First-principles data

compound, space group, theory, remark, total spin moment [μB per formula unit]
Cu3TiO4, P2/m, r2SCAN+U, -, 0.00
AgI₃Li₂, #36, r2SCAN+rVV10, -, 0.00
Ti5CuSb2, I4/mcm, DFT (PBE), -, 0.00
CoFe₄Mn₂, #160, r2SCAN+rVV10, another spin order may be lower, 20.29
Al₄PtRh₃, #139, DFT (r2SCAN), -, 0.00
Be₂F₅Rb, #146, r2SCAN+rVV10, -, 0.00
In₆Sc₄TiZr, #139, DFT (PBEsol), doubtful: two programs disagree under PBEsol; another spin order may be lower, 1.48
N₂YZr, #166, DFT (r2SCAN), -, 0.00
BiLuO₂, #166, DFT (r2SCAN), -, 0.00
Ga₂Gd, #191, DFT (r2SCAN), -, 0.00
Cl₈PbPu₂, #12, r2SCAN+rVV10, -, 0.00
B₈F₂Nb₅, #166, DFT (r2SCAN), -, 0.00
AuInTe2, I-42m, r2SCAN+rVV10, -, 0.00
MgNbO3, R3c, DFT (r2SCAN), -, 1.0
fluorite-type gadolinium dihydride, -, DFT (PBE), -, 0.00
Dy₁₂O₄₁Si₁₁Ti, #8, DFT (r2SCAN), 4f moments left out, 0.00